compound, space group, functional, unit cell volume [Å³], number of formula units Z
AlMg, "P4/mmm, tetragonal", r2SCAN+rVV10, 37.56, 1